Calculated properties

DFT-r2SCAN gives orthorhombic lanthanum palladium silicide LaPdSi<sub>2</sub> (Cmcm, no. 63) an orbital-resolved DOS at E<sub>F</sub> for La 5d (eV⁻¹ per La atom) of 0.48, an orbital-resolved DOS at E<sub>F</sub> for La 4f (eV⁻¹ per La atom) of 0.085, an orbital-resolved DOS at E<sub>F</sub> for Pd 4d (eV⁻¹ per Pd atom) of 0.20 and an orbital-resolved DOS at E<sub>F</sub> for Si 3p (eV⁻¹ per Si atom) of 0.27.

DFT-r2SCAN gives monoclinic BaRh(PO<sub>4</sub>)<sub>2</sub> (C2/m, no. 12) (remark: may be too low, without LO-TO splitting) a largest phonon frequency in the Brillouin zone of 1151 cm⁻¹.

DFT-r2SCAN predicts that rhombohedral YRh<sub>4</sub>CuSn<sub>2</sub> intermetallic (R-3m, no. 166) has an interband ε<sub>2</sub> averaged over 800–2500 nm of 27.

rVV10 predicts that the point defect Te<sub>Bi</sub> (5-fold site) in monoclinic BiAt (C2/m, no. 12) (1-in-12 replacement) (remark: doubtful: the moment doesn't fit the electron count, so bands are partly filled on this k-mesh) has a total spin moment per cell of 0.750 Bohr magnetons and a largest atomic spin magnetic moment of 0.249 Bohr magnetons.

DD-RSH-CAM predicts that Gd on C's site in 3C-SiC (F-43m) (remark: further charges may be stable; 4f levels left out) has a (3+/2+) charge transition level above the VBM of 1.21 eV, a (3+/2+) charge transition level below the CBM of 1.24 eV, a (2+/+) charge transition level above the VBM of 1.71 eV and a (2+/+) charge transition level below the CBM of 0.74 eV.

DFT-r2SCAN predicts that trigonal sodium strontium indium fluoride NaSrInF<sub>6</sub> (P312, no. 149) has a min. optical phonon freq. at Γ (imag. as negative) of 69.28 cm⁻¹, an average ε<sub>∞</sub> of 2.014, a n<sub>avg</sub> (long-wavelength limit, mean over directions) of 1.419 and a refractive index difference n<sub>e</sub> − n<sub>o</sub> of -0.007.

PBEsol+SOC gives the (100) surface plane of tetragonal U<sub>2</sub>Pt<sub>2</sub>In intermetallic (P4/mbm, no. 127) (film thickness 11.5 Å) (remark: not the ground state) an electronic density of states near the Fermi level (within about 0.2 eV) of 2.345 states/eV per atom, a largest atomic spin magnetic moment of 2.213 Bohr magnetons and a maximum absolute site-resolved orbital moment m<sub>orb</sub> of 2.822 Bohr magnetons.

r2SCAN+rVV10 predicts that rhombohedral magnesium hafnium nitride Mg<sub>2</sub>HfN<sub>2</sub> (R-3m, no. 166) has a heat of formation of -1.33 eV/atom.

r2SCAN+rVV10 gives La4Sb2PN2 (C2/m) an orbital-resolved DOS at E<sub>F</sub> for La 5d (eV⁻¹ per La atom) of 0.076, an orbital-resolved DOS at E<sub>F</sub> for La 4f (eV⁻¹ per La atom) of 0.046, an orbital-resolved DOS at E<sub>F</sub> for Sb 5s (eV⁻¹ per Sb atom) of 0.007, an orbital-resolved DOS at E<sub>F</sub> for Sb 5p (eV⁻¹ per Sb atom) of 0.67, an orbital-resolved DOS at E<sub>F</sub> for P 3p (eV⁻¹ per P atom) of 0.25 and an orbital-resolved DOS at E<sub>F</sub> for N 2p (eV⁻¹ per N atom) of 0.16.

r2SCAN+rVV10 predicts that tetragonal silver indium telluride AgIn<sub>5</sub>Te<sub>8</sub> (P-42m, no. 111) (calculated at 600 K) has a median heat-carrier MFP of 15 nm, a median v<sub>g</sub> (heat carriers) of 1.2 km/s and a median lifetime of heat-carrying phonons of 11 ps.

DFT-r2SCAN gives Pt7InAs2 (I4/mmm) an As quadrupolar coupling constant C<sub>Q</sub> (absolute value) of 2.33 MHz and a highest As NQR frequency of 1.16 MHz.

DFT-r2SCAN predicts that monoclinic Zn<sub>2</sub>VO<sub>3</sub>(PO<sub>4</sub>) (Cm, no. 8) has an energy spacing of the two uppermost valence bands of 0.40 eV.

DFT-r2SCAN predicts that the (001) surface plane of monoclinic Fe<sub>2</sub>Ni<sub>5</sub> intermetallic (C2/c, no. 15) (film thickness 12.7 Å) has a magnetization M of 1.40 μB per atom.

DFT-HSE06 gives rhombohedral bismuth chromium oxide BiCrO<sub>3</sub> (R3c, no. 161) a calculated band gap E<sub>g</sub> of 3.45 eV. As measured, BiCrO3 (C2/c) has a band gap of 2.7 eV (approximate value).

DFT-r2SCAN predicts that orthorhombic BaLaNi<sub>2</sub> intermetallic (Amm2, no. 38) has a bulk modulus K of 22 GPa.

r2SCAN with spin–orbit coupling gives conduction-band electrons in orthorhombic BaLaAuSe<sub>2</sub>S (Cmcm, no. 63) an absolute Seebeck coefficient S(T = 600 K) at doping level N = 1e+18 cm⁻³ of -616 μV K⁻¹, an absolute Seebeck coefficient S(T = 600 K) at doping level N = 1e+19 cm⁻³ of -418 μV K⁻¹, an absolute Seebeck coefficient S(T = 600 K) at doping level N = 1e+20 cm⁻³ of -228 μV K⁻¹ and an absolute Seebeck coefficient S(T = 600 K) at doping level N = 1e+21 cm⁻³ of -77 μV K⁻¹.

DFT-r2SCAN gives tetragonal sodium aluminum germanide NaAlGe (P4/nmm, no. 129) a modulus of rigidity (G) of 26.7 GPa, an elastic modulus of 66.2 GPa, a transverse contraction ratio of 0.24, a ρ of 3.22 g/cm^3, a K of 41.0 GPa and a universal anisotropic index of 0.39.

r2SCAN with spin–orbit coupling gives trigonal strontium rhenium oxide SrRe<sub>2</sub>O<sub>8</sub> (P-3m1, no. 164) a valence-band spin-splitting energy of 0.00 meV, a valence-band spin-splitting constant of 0.00 eV Å, a spin-orbit-induced spin splitting in the conduction band of 0.00 meV and a spin-splitting strength α in the conduction band of 0.00 eV Å.

DFT-r2SCAN gives MnPd4Ag3 (I4/mmm) an absorptive part of the interband relative permittivity at 3 eV of 12 and an absorptive part of the interband relative permittivity at 5 eV of 4.7.

r2SCAN+rVV10 predicts that triclinic BaAu<sub>2</sub>GeSeS<sub>3</sub> (P1, no. 1) has a 44 component of the elastic stiffness tensor in Voigt notation of 9.0 GPa, a 55 component of the elastic stiffness tensor in Voigt notation of 15.6 GPa, a 66 component of the elastic stiffness tensor in Voigt notation of 15.0 GPa, a 14 component of the elastic stiffness tensor in Voigt notation of 6.8 GPa, a 15 component of the elastic stiffness tensor in Voigt notation of -0.2 GPa and a 16 component of the elastic stiffness tensor in Voigt notation of 1.1 GPa.

DFT-r2SCAN gives tetragonal BaIr<sub>2</sub>GeAs (I4mm, no. 107) an orbital-resolved DOS at E<sub>F</sub> for Ba 5d (eV⁻¹ per Ba atom) of 0.55, an orbital-resolved DOS at E<sub>F</sub> for Ir 5d (eV⁻¹ per Ir atom) of 0.32, an orbital-resolved DOS at E<sub>F</sub> for Ge 4s (eV⁻¹ per Ge atom) of 0.025, an orbital-resolved DOS at E<sub>F</sub> for Ge 4p (eV⁻¹ per Ge atom) of 0.27, an orbital-resolved DOS at E<sub>F</sub> for As 4s (eV⁻¹ per As atom) of 0.026 and an orbital-resolved DOS at E<sub>F</sub> for As 4p (eV⁻¹ per As atom) of 0.24.

DFT-r2SCAN gives orthorhombic hafnium germanide HfGe<sub>2</sub> (Fddd, no. 70) an absorptive part of the interband relative permittivity at 0.5 eV of 34, an absorptive part of the interband relative permittivity at 0.75 eV of 36, an absorptive part of the interband relative permittivity at 1 eV of 33, an absorptive part of the interband relative permittivity at 1.25 eV of 25, an absorptive part of the interband relative permittivity at 1.5 eV of 26 and an absorptive part of the interband relative permittivity at 2 eV of 23.

r2SCAN+rVV10 gives rhombohedral Rb<sub>3</sub>K<sub>2</sub>AuBi<sub>2</sub> intermetallic (R-3m, no. 166) an in-plane (ab) electron effective mass of 0.20 m_e and a c-axis electron effective mass of 0.14 m_e.

r2SCAN+rVV10 gives tetragonal Mo<sub>2</sub>N(100) deposited on hexagonal WN(10-10) a work of separation of 3.33 J/m^2, a shortest interatomic distance across the interface of 2.04 Å and a work function of Mo<sub>2</sub>N minus that of WN of -1.08 eV.